Computed values

YPd$_{3}$Se$_{4}$ [Pm$\bar{3}$n, no. 223] by r²SCAN, quasi-harmonic to first order, at constant pressure, with the electrons' part, if any → constant-pressure heat capacity C$_{p}$ at 300 K computed with the r2SCAN functional 194.4 J/(mol K)
SrGd$_{2}$O$_{4}$ [Pnma, no. 62] by r²SCAN, quasi-harmonic to first order, at constant pressure, with the electrons' part, if any → constant-pressure heat capacity C$_{p}$ at 300 K computed with the r2SCAN functional 152.6 J/(mol K)
V2OF5 [P1] by r²SCAN, quasi-harmonic to first order, at constant pressure, with the electrons' part, if any → constant-pressure heat capacity C$_{p}$ at 300 K computed with the r2SCAN functional 160.8 J/(mol K)
Sc$_{2}$BiTe [P6$_{3}$/mmc, no. 194] by r²SCAN, quasi-harmonic to first order, at constant pressure, with the electrons' part, if any → constant-pressure heat capacity C$_{p}$ at 300 K computed with the r2SCAN functional 99.6 J/(mol K)